First-principles data

When chalcopyrite CuAlS2 (temperature: 300, mass of: Cu, mass: 27.0) is calculated with Boltzmann equation in r2SCAN, with Cu's mass set to 27, the average lattice thermal conductivity at 300 K (BTE, r2SCAN) with the atomic mass of one element changed is 13.11 W m⁻¹ K⁻¹, the largest eigenvalue of κ_lat (r2SCAN, phonon BTE, T = 300 K, one element's mass altered) is 13.64 W m⁻¹ K⁻¹, the r2SCAN BTE phonon thermal conductivity κ_ph in the direction of poorest heat conduction at 300 K, with one element assigned a different mass is 12.85 W m⁻¹ K⁻¹, the r2SCAN-BTE phonon thermal conductivity anisotropy factor (highest/lowest direction) at 300 K after changing the atomic mass of one element is 1.06, the isotopically pure average lattice thermal conductivity at 300 K (r2SCAN, BTE, one element's mass changed) is 13.16 W m⁻¹ K⁻¹ and the mean relative phonon linewidth at 300 K (BTE, r2SCAN, one element's mass changed) is 1.84 %. When sulvanite Cu3VS4 in P-43m (temperature: 300, grain: 50, mass of: S, mass: 79.0) is calculated with Boltzmann equation in r2SCAN+rVV10, with S's mass set to 79, the average lattice thermal conductivity at 300 K (BTE, r2SCAN) with the atomic mass of one element changed is 8.23 W m⁻¹ K⁻¹, the largest eigenvalue of κ_lat (r2SCAN, phonon BTE, T = 300 K, one element's mass altered) is 8.23 W m⁻¹ K⁻¹, the r2SCAN BTE phonon thermal conductivity κ_ph in the direction of poorest heat conduction at 300 K, with one element assigned a different mass is 8.23 W m⁻¹ K⁻¹, the r2SCAN-BTE phonon thermal conductivity anisotropy factor (highest/lowest direction) at 300 K after changing the atomic mass of one element is 1.00, the isotopically pure average lattice thermal conductivity at 300 K (r2SCAN, BTE, one element's mass changed) is 8.31 W m⁻¹ K⁻¹ and the mean relative phonon linewidth at 300 K (BTE, r2SCAN, one element's mass changed) is 1.37 %. We ran Boltzmann equation in r2SCAN+rVV10, with Ga's mass set to 27 on CuZn2GaTe4 in I-42m (temperature: 300, mass of: Ga, mass: 27.0) and found that its average lattice thermal conductivity at 300 K (BTE, r2SCAN) with the atomic mass of one element changed is 12.67 W m⁻¹ K⁻¹, its largest eigenvalue of κ_lat (r2SCAN, phonon BTE, T = 300 K, one element's mass altered) is 12.70 W m⁻¹ K⁻¹, its r2SCAN BTE phonon thermal conductivity κ_ph in the direction of poorest heat conduction at 300 K, with one element assigned a different mass is 12.62 W m⁻¹ K⁻¹, its r2SCAN-BTE phonon thermal conductivity anisotropy factor (highest/lowest direction) at 300 K after changing the atomic mass of one element is 1.01, its isotopically pure average lattice thermal conductivity at 300 K (r2SCAN, BTE, one element's mass changed) is 13.08 W m⁻¹ K⁻¹ and its mean relative phonon linewidth at 300 K (BTE, r2SCAN, one element's mass changed) is 0.99 %. When Ca2Pd3O8 in C2/m (temperature: 300, mass of: Pd, mass: 72.6) is calculated with Boltzmann equation in r2SCAN+rVV10, with Pd's mass set to 72.6, the average lattice thermal conductivity at 300 K (BTE, r2SCAN) with the atomic mass of one element changed is 18.15 W m⁻¹ K⁻¹, the largest eigenvalue of κ_lat (r2SCAN, phonon BTE, T = 300 K, one element's mass altered) is 21.17 W m⁻¹ K⁻¹, the r2SCAN BTE phonon thermal conductivity κ_ph in the direction of poorest heat conduction at 300 K, with one element assigned a different mass is 12.28 W m⁻¹ K⁻¹, the r2SCAN-BTE phonon thermal conductivity anisotropy factor (highest/lowest direction) at 300 K after changing the atomic mass of one element is 1.72, the isotopically pure average lattice thermal conductivity at 300 K (r2SCAN, BTE, one element's mass changed) is 18.49 W m⁻¹ K⁻¹ and the mean relative phonon linewidth at 300 K (BTE, r2SCAN, one element's mass changed) is 0.70 %.